DFT results

## Sr₅GaGe₂ (I4/mcm)
r2SCAN results
cell volume V: 1090 Å³
number of formula units Z: 4
volume per atom: 34.07 Å³

## Sr₂CuO₂F₂ (I4/mmm)
r²SCAN+rVV10 results
cell volume: 198.1 Å³
number of atoms in the cell: 14

## ZrTe₄ (P4/mcc)
r²SCAN+rVV10 results
unit cell volume: 317.2 Å³
number of atoms in the cell: 10

## InGa3Se4 (P3m1)
LDA results
unit cell volume (8 atoms): 195.6 Å³
volume per atom: 24.45 Å³

## Sr₂CoTeO₆ (P2₁/c)
r²SCAN+U results
volume of the unit cell: 252.6 Å³
number of formula units Z: 2

## Pb₃HfTi₂O₉ (Cmmm)
SevenNet-l3i5 (machine-learned potential) results
unit cell volume (Z = 2): 396.2 Å³

## Sm₂Mg₃Zn (R3̄m)
r2SCAN results
cell volume (hexagonal axes): 439.7 Å³
number of formula units Z: 3

## CaIrFeP2 (I-4m2)
PBEsol results
unit cell volume (Z = 2): 147.6 Å³
volume per atom: 14.76 Å³

## Ba2Li3Ge (R-3m)
AM05 results
cell volume V (hexagonal axes, Z = 3): 510.0 Å³

## Sn₂SiGe₅ (Cm)
LDA results
conventional cell volume: 396.9 Å³
number of formula units Z: 2
volume per atom: 24.81 Å³

## Tl₂LuYTe₄ (I4̄2m)
r²SCAN+rVV10 results
unit-cell volume (16 atoms): 549.3 Å³

## Mg₁₄ZnSi (Amm2)
r2SCAN results
volume of the unit cell: 679.7 Å³
number of formula units Z: 2
volume per atom: 21.24 Å³

## ScNbGe₂F₆ (Amm2)
r²SCAN+rVV10 results
cell volume V (20 atoms): 290.1 Å³

## SrCa2LaPt (P4/mmm)
r2SCAN results
volume of the unit cell: 191.6 Å³
number of atoms in the cell: 5
volume per atom: 38.31 Å³

## HfZrN₂ (R3̄m)
PBEsol results
volume of the conventional unit cell (hexagonal axes, 12 atoms): 139.0 Å³

## BaSrPb2Te4 (P2/m)
LDA results
conventional cell volume: 281.2 Å³
number of formula units Z: 1

## AgAsS₂ (C2/c)
PBE results
conventional cell volume (Z = 4): 336.5 Å³

## TiO₂ (Fd3̄m)
PBE results
conventional cell volume (24 atoms): 591.3 Å³
volume per atom: 24.64 Å³

## ZnO (P42/mnm)
rigid-ion Morse (force field) results
volume of the conventional unit cell: 97.16 Å³
number of atoms in the cell: 8

## UCo₄Sn (F4̄3m)
PBEsol results
cell volume V: 321.8 Å³
number of formula units Z: 4
volume per atom: 13.41 Å³

## Ti₂TaAlC₂ (P6₃mc)
r2SCAN results
unit cell volume: 153.6 Å³
number of formula units Z: 2

## Ac₃Re₂O₁₀ (C2/m)
r2SCAN results
unit cell volume: 426.6 Å³
number of formula units Z: 2

## In2Te3 (P21/c)
r²SCAN+rVV10 results
unit-cell volume (Z = 4): 731.0 Å³

## GaAlP₂ (P3m1)
PBEsol results
cell volume: 80.99 Å³
number of formula units Z: 1
volume per atom: 20.25 Å³

## GdYB₈ (Cmmm)
r2SCAN results
unit cell volume: 408.8 Å³
number of atoms in the cell: 40

## Rh₃Sn₄ (P1̄)
PBEsol results
unit cell volume: 136.9 Å³
number of atoms in the cell: 7

## SnGe₂Se₃ (C2/m)
PBE results
volume of the conventional unit cell (24 atoms): 586.6 Å³

## Mg₃HgS₈ (R3̄)
r²SCAN+rVV10 results
volume of the unit cell (hexagonal axes): 700.9 Å³
number of formula units Z: 3
volume per atom: 19.47 Å³

## YTi₂Ga₂ (I4/mmm)
PBEsol results
unit cell volume (Z = 2): 189.4 Å³

## Ni₅CuSn₆ (P3̄m1)
LDA results
volume of the conventional unit cell: 198.2 Å³
number of atoms in the cell: 12

## MgP₂O₆ (C2/m)
LDA results
unit cell volume (Z = 2): 195.2 Å³

## SrW₃₁ (Fm3̄m)
r2SCAN results
cell volume V (128 atoms): 2071 Å³